Calculations on Ag$_3$BiO$_4$ in P$\bar{4}$3n, #218 with r2SCAN yield a CIE L* of 60, a CIELAB a* (+ red, − green) of -7, a CIELAB b* of -7 and a C*$_{ab}$ of 10. Calculations on LaAu$_2$Al$_3$ in P6/mmm, #191 with r2SCAN yield a CIE L* of 82, a CIELAB a* (+ red, − green) of -6, a CIELAB b* of 2 and a C*$_{ab}$ of 6. With r2SCAN, we obtain for Sc2CoAu in P4/mmm a CIE L* of 69, a CIELAB a* (+ red, − green) of 3, a CIELAB b* of -4 and a C*$_{ab}$ of 5. With r2SCAN, we obtain for HfTiMnCo in F$\bar{4}$3m, #216 a CIE L* of 78, a CIELAB a* (+ red, − green) of 0.00, a CIELAB b* of -3 and a C*$_{ab}$ of 3. With r2SCAN, we obtain for Ga2Al2Sn in P4/mbm a CIE L* of 97, a CIELAB a* (+ red, − green) of 0.00, a CIELAB b* of 0.00 and a C*$_{ab}$ of 0.00. Calculations on HfTa$_3$B$_4$ in Pmm2, #25 with r2SCAN yield a CIE L* of 75, a CIELAB a* (+ red, − green) of 3, a CIELAB b* of 5 and a C*$_{ab}$ of 6. Calculations on ZrMoC2 in R-3m with r2SCAN yield a CIE L* of 76, a CIELAB a* (+ red, − green) of -3, a CIELAB b* of 6 and a C*$_{ab}$ of 7. With r2SCAN, we obtain for YbAg2Se2 in P-3m1 a CIE L* of 57, a CIELAB a* (+ red, − green) of -3, a CIELAB b* of -1 and a C*$_{ab}$ of 3. With r2SCAN, we obtain for Ba$_5$Cu$_2$In in I4/mcm, #140 a CIE L* of 79, a CIELAB a* (+ red, − green) of -4, a CIELAB b* of 12 and a C*$_{ab}$ of 13. Calculations on CaPd$_2$Sn$_2$ in C2/m, #12 with r2SCAN yield a CIE L* of 80, a CIELAB a* (+ red, − green) of -3, a CIELAB b* of 16 and a C*$_{ab}$ of 16. With r2SCAN+rVV10, we obtain for In$_4$Se$_3$S$_2$ in C2/m, #12 a CIE L* of 54, a CIELAB a* (+ red, − green) of -6, a CIELAB b* of -13 and a C*$_{ab}$ of 14. With r2SCAN, we obtain for YPt$_7$Bi$_2$P$_2$ in I4/mmm, #139 a CIE L* of 82, a CIELAB a* (+ red, − green) of -1, a CIELAB b* of 0.00 and a C*$_{ab}$ of 1. With r2SCAN, we obtain for TiNi15Si4 in P4/mmm a CIE L* of 85, a CIELAB a* (+ red, − green) of 0.00, a CIELAB b* of 5 and a C*$_{ab}$ of 5. With r2SCAN, we obtain for SrSc$_2$Pt$_2$ in I4/mmm, #139 a CIE L* of 76, a CIELAB a* (+ red, − green) of 2, a CIELAB b* of 18 and a C*$_{ab}$ of 18. Calculations on Sr$_3$Pt$_4$Zn$_7$ in C2/m, #12 with r2SCAN yield a CIE L* of 83, a CIELAB a* (+ red, − green) of 0.00, a CIELAB b* of 11 and a C*$_{ab}$ of 11. With r2SCAN, we obtain for YZrNbN$_3$ in P2$_1$/m, #11 a CIE L* of 64, a CIELAB a* (+ red, − green) of 1, a CIELAB b* of 1 and a C*$_{ab}$ of 1. Calculations on Pd$_2$Au$_7$ in P$\bar{3}$1m, #162 with r2SCAN yield a CIE L* of 81, a CIELAB a* (+ red, − green) of 2, a CIELAB b* of 7 and a C*$_{ab}$ of 7. Calculations on CoNi2IrAl4 in R-3m with r2SCAN yield a CIE L* of 73, a CIELAB a* (+ red, − green) of 4, a CIELAB b* of 6 and a C*$_{ab}$ of 8. Calculations on MgZr$_3$O in Cmcm, #63 with r2SCAN yield a CIE L* of 79, a CIELAB a* (+ red, − green) of 0.00, a CIELAB b* of 1 and a C*$_{ab}$ of 1. With r2SCAN, we obtain for Ag4Zn2Sn in I4/mmm a CIE L* of 91, a CIELAB a* (+ red, − green) of -1, a CIELAB b* of 0.00 and a C*$_{ab}$ of 1. Calculations on Ca3AgZn3 in C2/m with r2SCAN yield a CIE L* of 88, a CIELAB a* (+ red, − green) of 1, a CIELAB b* of 3 and a C*$_{ab}$ of 3. Calculations on HfRu$_6$Al$_5$ in Immm, #71 with r2SCAN yield a CIE L* of 65, a CIELAB a* (+ red, − green) of 3, a CIELAB b* of -5 and a C*$_{ab}$ of 6. Calculations on Sc$_2$Mg$_2$Au$_3$ in R$\bar{3}$m, #166 with r2SCAN yield a CIE L* of 80, a CIELAB a* (+ red, − green) of 6, a CIELAB b* of 2 and a C*$_{ab}$ of 6. With r2SCAN, we obtain for Ba2AgIn in P4/mmm a CIE L* of 77, a CIELAB a* (+ red, − green) of -6, a CIELAB b* of -4 and a C*$_{ab}$ of 8. With r2SCAN, we obtain for Ti$_2$Ta$_3$W$_2$ in C2/m, #12 a CIE L* of 77, a CIELAB a* (+ red, − green) of 2, a CIELAB b* of 3 and a C*$_{ab}$ of 4. With r2SCAN+rVV10, we obtain for Ba2PtAs3 in Fmmm a CIE L* of 70, a CIELAB a* (+ red, − green) of 2, a CIELAB b* of -1 and a C*$_{ab}$ of 2. Calculations on NaCl-type ScO with r2SCAN yield a CIE L* of 96, a CIELAB a* (+ red, − green) of 0.00, a CIELAB b* of 4 and a C*$_{ab}$ of 4. With r2SCAN, we obtain for TaW$_7$ in P4/mmm, #123 a CIE L* of 79, a CIELAB a* (+ red, − green) of 2, a CIELAB b* of 2 and a C*$_{ab}$ of 3. Calculations on MgMnGe in P4/nmm, #129 with r2SCAN yield a CIE L* of 76, a CIELAB a* (+ red, − green) of -4, a CIELAB b* of 2 and a C*$_{ab}$ of 5. With r2SCAN, we obtain for Hf$_2$GaAs$_3$ in P$\bar{4}$m2, #115 a CIE L* of 70, a CIELAB a* (+ red, − green) of 2, a CIELAB b* of -5 and a C*$_{ab}$ of 6. With r2SCAN, we obtain for Zr$_4$Co$_3$In$_{16}$ in P4/mmm, #123 a CIE L* of 77, a CIELAB a* (+ red, − green) of 1, a CIELAB b* of -2 and a C*$_{ab}$ of 2. Calculations on PdGeTe in Pca2$_1$, #29 with r2SCAN yield a CIE L* of 81, a CIELAB a* (+ red, − green) of 2, a CIELAB b* of 0.00 and a C*$_{ab}$ of 2.